Simulation summary

[PBEsol] orthorhombic KRb2AsCl3F3 (space group Fmm2): conventional cell volume (40 atoms) = 991.5 Å³
[PBE+U] rhombohedral TlMn8O13 (space group R-3): conventional cell volume (hexagonal axes, Z = 3) = 771.5 Å³
[PBE] rhombohedral NiCoSi4 (space group R-3m): conventional cell volume (hexagonal axes) = 235.3 Å³, number of formula units Z = 3
[PBE] rhombohedral ZrCdAu6Se6 (space group R3): conventional cell volume (hexagonal axes, 42 atoms) = 1132 Å³, volume per atom = 26.95 Å³